DFT results

orthorhombic SnSi₃O₈ (space group #71)
functional: rigid-ion Morse (force field)
volume of the conventional unit cell (24 atoms): 222.0 Å³

α-caesium chloride
functional: DFT (PBE)
unit-cell volume (Z = 1): 74.29 Å³

Al3BP3Sb (space group Pmm2)
functional: PET-OMat-S (machine-learned potential)
cell volume: 324.9 Å³
number of formula units Z: 2
volume per atom: 20.31 Å³

monoclinic Bi₃AsSeTe₅ (space group #8)
functional: r2SCAN meta-GGA
cell volume (Z = 2): 668.8 Å³

monoclinic rubidium ozonide (RbO₃) (space group #14)
functional: r2SCAN+U
unit cell volume (Z = 4): 283.0 Å³
volume per atom: 17.69 Å³

InAlN2 (space group P3m1)
functional: PET-MAD-S 1.6 (machine-learned potential)
unit cell volume: 51.50 Å³
number of formula units Z: 1
volume per atom: 12.87 Å³

GaBP2 (space group P-4m2)
functional: MS2
volume of the conventional unit cell (8 atoms): 126.4 Å³

hexagonal Ta₄ZrN₅ (space group #187)
functional: DFT (PBEsol)
volume of the conventional unit cell (10 atoms): 108.6 Å³
volume per atom: 10.86 Å³

Mg2SiO4 (space group Fd-3m)
functional: PET-OMat-S (machine-learned potential)
cell volume V: 541.7 Å³
number of atoms in the cell: 56

monoclinic Ni₃Au₂Zn₄ (space group #12)
functional: r2SCAN meta-GGA
unit-cell volume (18 atoms): 237.8 Å³
volume per atom: 13.21 Å³

hexagonal TaWMo₂C₄ (space group #187)
functional: WC
unit-cell volume (8 atoms): 96.77 Å³
volume per atom: 12.10 Å³

Nb3WCN2 (space group Imm2)
functional: HISS
unit cell volume (14 atoms): 160.8 Å³
volume per atom: 11.48 Å³

cubic Ba₂RuSnO₆ (space group #225)
functional: MACE-MPA-0 (machine-learned potential)
volume of the conventional unit cell (Z = 4): 568.7 Å³

CdZrO3 (space group R3c)
functional: DFT-LDA
unit cell volume (hexagonal axes, 30 atoms): 376.6 Å³

orthorhombic WRuAg₂ (space group #63)
functional: DFT (PBEsol)
cell volume V (Z = 4): 247.1 Å³

monoclinic Lu₃InSe₆ (space group #12)
functional: r2SCAN+rVV10
conventional cell volume (Z = 2): 480.6 Å³

anti-CdI2-type ditantalum carbide
functional: AM05
unit cell volume: 40.65 Å³
number of formula units Z: 1

orthorhombic RbBrF (space group #69)
functional: r2SCAN meta-GGA
conventional cell volume (24 atoms): 640.7 Å³

monoclinic CuZnInSe₃ (space group #8)
functional: DFT (PBEsol)
unit cell volume (24 atoms): 564.7 Å³
volume per atom: 23.53 Å³

rhombohedral CdInSbSe (space group #160)
functional: DFT-LDA
cell volume V (hexagonal axes, Z = 3): 369.0 Å³

Ag2Zn3Tl3 (space group R32)
functional: r2SCAN meta-GGA
cell volume V (hexagonal axes): 500.3 Å³
number of formula units Z: 3

monoclinic KPb₂PuBr₈ (space group #10)
functional: r2SCAN+rVV10
unit cell volume (12 atoms): 437.6 Å³
volume per atom: 36.47 Å³

cubic Nb₂TaMo (space group #225)
functional: SevenNet-0 (machine-learned potential)
volume of the conventional unit cell: 281.4 Å³
number of formula units Z: 4

rock-salt TiN (space group Fm-3m)
functional: DFT (PBEsol)
volume of the unit cell: 74.67 Å³
number of atoms in the cell: 8
volume per atom: 9.334 Å³